NbNiSi2(100) slab (No. 129), slab thickness = 7.1 Å by HISS (remark: doubtful: it includes the strain energy of another functional's geometry) => surface energy per unit area 2.66 J/m^2
1T'-MoTe2 (001) on a thorium (111) substrate by r2SCAN+rVV10 => ideal work of separation 1.82 J/m^2, shortest distance across the interface 3.16 Å, interfacial contact potential 0.974 eV
ThAs2(210) slab (No. 62) by r²SCAN => surface energy per unit area 0.97 J/m^2
Mg3TeSe2 (No. 9) by derived from AMSET without the carriers' screening of phonons (r2SCAN's bands fitted to HSE06's, with spin-orbit coupling), and from the phonons' Boltzmann equation (r2SCAN+rVV10) => peak p-type ZT at 600 K with the lattice thermal conductivity scaled from 300 K 0.0466
BaSrO2 (No. 166) by r2SCAN+rVV10 => magnetization M 0.00 μB/atom
RbLiBr2(100) slab (No. 63), RbLiBr2 termination above RbLiBr2, from the bulk band edges by r2SCAN+rVV10 => conduction band minimum below the vacuum level 1.60 eV
wurtzite CdO, ε_[11-20] = +2%, uniaxial by AM05 => lowest optical-branch frequency at the BZ center (negative for an imaginary mode) 67.08 cm⁻¹
NiZr(BO3)2 (R-3) by r2SCAN, at 300 K with vibrations => r2SCAN volume at room temperature including vibrational effects 9.81 A^3/atom